Computed values

GaVF6 in R-3 / r2SCAN+U / mass-specific isochoric heat capacity at 298 K: 0.691 J/g·K
CsSbS2 in P21/c / r2SCAN+rVV10 / mass-specific isochoric heat capacity at 298 K: 0.296 J/g·K